{"compound": "ScB₃N₄", "space_group": "Amm2", "system": "chemically ordered, Imm2", "method": "SCAN", "589 nm reflectivity [%]": 19.26, "n at 589 nm": 2.560, "extinction coefficient κ (λ = 589 nm)": 0.090, "n at 193 nm": 2.396}
{"compound": "1T-HfTe₂", "system": "n-type carriers", "method": "HSE06+SOC", "thermopower S with 1e+18 carriers/cm³ at 600 K [μV/K]": -36, "thermopower S with 1e+19 carriers/cm³ at 600 K [μV/K]": -37, "thermopower S with 1e+20 carriers/cm³ at 600 K [μV/K]": -45, "thermopower S with 1e+21 carriers/cm³ at 600 K [μV/K]": -63}
{"compound": "melt-quenched amorphous Ge₀.₃₂Sb₀.₂₇Te₀.₂₄Se₀.₁₇", "method": "r²SCAN with HSE06's shift", "remark": "a learned potential made the glass", "refractive index n at λ = 1550 nm": 4.734}
{"compound": "AlBN₂", "space_group": "P4̄m2", "system": "-4.5% uniaxial deformation along [100], cell otherwise fixed", "method": "rVV10", "strain energy [meV per atom]": 32.49, "longitudinal stress in uniaxial tension (+) or compression (−) [GPa]": -28.96}
{"compound": "intermetallic Zr₂Co", "space_group": "I4/mcm", "method": "r²SCAN+D4", "a [Å]": 6.307, "c-axis length [Å]": 5.583, "observed": "a = 6.367, c = 5.513 Å (CuAl2 type)"}
{"compound": "osmium silicide Os₂Si₃", "space_group": "Pbcn", "system": "P incorporated on the Si sublattice, 8d site (0.13, 0.4, 0.4), growth conditions most favorable to the defect", "method": "r²SCAN with HSE06 band edges", "defect formation energy with EF halfway between the VBM and CBM [eV]": 0.40}
{"compound": "intermetallic MgNiIn", "space_group": "Fddd", "method": "DFT (r2SCAN)", "real dielectric function ε1(633 nm)": -3.2, "imaginary relative permittivity (2nk) at 633 nm": 18}
{"compound": "calcium zinc tantalum nitride CaZnTaN₃", "space_group": "Cc", "method": "DFT (r2SCAN)", "net magnetization [μ_B/atom]": 0.0}
{"compound": "theta-MnN", "space_group": "I4/mmm", "system": "+3% [110] uniaxial strain", "method": "DFT (r2SCAN)", "remark": "doubtful", "strain energy [meV per atom]": 5.025}
{"compound": "scandium zirconium sulfide Sc₆ZrS₈", "space_group": "Fm3̄m", "method": "DFT (r2SCAN)", "electron occupation of the 3d subshell per scandium atom": 1.9, "electron occupation of the 4d subshell per zirconium atom": 3.0, "electron occupation of the 3p subshell per sulfur atom": 4.7, "centre of gravity of the occupied S 3p states with respect to the Fermi energy [eV]": -5.19}
{"compound": "ZnSnAsP", "space_group": "I212121", "method": "r²SCAN+SOC", "remark": "The undoped crystal's own electrons and holes change the coefficient by 10 μV/K or more up to 10¹⁸ per cm³ at 900 K, and the second set's often at heavier doping and lower temperature too. Those values hang on the gap, and on giving electrons and holes the same relaxation time. r2SCAN usually makes a gap too narrow. HSE06 gives these bands a gap of 1.13 eV", "undoped thermopower at 600 K with ∇T along a [μV/K]": -408, "undoped thermopower at 900 K with ∇T along a [μV/K]": -260, "Sb (undoped, 600 K) [μV/K]": -404, "Sb (undoped, 900 K) [μV/K]": -255, "Seebeck coefficient along c at zero doping and T = 600 K [μV/K]": -405, "Seebeck coefficient along c at zero doping and T = 900 K [μV/K]": -252}
{"compound": "In₂O(PO₄)", "space_group": "P1̄", "system": "vacancy on the O sublattice, Wyckoff site 2i, x = 0.26, y = 0.99, z = 0.04", "method": "hybrid DFT (HSE06)", "remark": "further charges may be stable", "transition level (2+/0) above Ev [eV]": 1.92, "transition level (2+/0) below Ec [eV]": 1.43}
{"compound": "ordered Sn₀.₅Si₀.₅O₂", "space_group": "I4₁/a", "method": "MACE-MPA-0+D3(BJ) (machine-learned potential)", "formation energy [eV/atom]": -2.3}
{"compound": "BaAu2Ga2", "space_group": "I4/mmm", "method": "r²SCAN+rVV10", "transport spin polarisation Pt (negative for minority spin) [%]": 0.00, "Fermi velocity (RMS average) [10⁵ m/s]": 6.74, "lowest Drude plasma frequency in any crystal direction [eV]": 3.88, "ρλ product [10⁻¹⁶ Ω m²]": 12.1, "resistivity–mean free path product along the most favorable axis [10⁻¹⁶ Ω m²]": 9.7, "resistivity scaling figure of merit ρ0 × λ (worst axis) [10⁻¹⁶ Ω m²]": 24.6}
{"compound": "intermetallic La₅Al₂Sn", "space_group": "I4/mcm", "method": "DFT (r2SCAN)", "net magnetization [μ_B/atom]": 0.0}
{"compound": "cesium lanthanum indium chloride CsLaIn₂Cl₆", "space_group": "R3", "method": "hybrid DFT (HSE06)", "formation energy [eV/atom]": -1.8}
{"compound": "Ca5AuGa2", "space_group": "I4/mcm", "method": "DFT (r2SCAN)", "incompressibility [GPa]": 36}
{"compound": "SrSWO₆", "space_group": "P3", "method": "hybrid DFT (HSE06)", "min. optical phonon freq. at Γ (imag. as negative) [cm^-1]": 81.76}
{"compound": "Sc₂O₂Se", "space_group": "P6₃/mmc", "method": "DFT (r2SCAN)", "phonon thermal conductivity κph in the direction where it is highest, from the Boltzmann equation with r2SCAN at 300 K [W/(m·K)]": 13.48}
{"compound": "Cd(0001)/MgSc₂S₄(100) Schottky contact", "method": "r²SCAN+rVV10 with HSE06 band edges", "remark": "this method failed a lab check: a barrier's change between two metals on one substrate", "Schottky barrier Φp [eV]": 2.54}
{"compound": "TeS7", "space_group": "P21", "method": "r²SCAN+rVV10", "incompressibility [GPa]": 11}
{"compound": "LiZrCoSi", "space_group": "P-43m", "method": "hybrid DFT (HSE06)", "theoretical Eg [eV]": 0.0}
{"compound": "Rb3PaF8", "space_group": "I4/mmm", "method": "DFT (r2SCAN)", "hole eff. mass (ab plane) [m₀]": 24}
{"compound": "LiCoC4O4", "space_group": "P-43m", "system": "at 4 GPa", "method": "HSE06+BSE", "lowest bright exciton energy [eV]": 3.027, "refractive index n at 589 nm with electron-hole interaction": 1.858}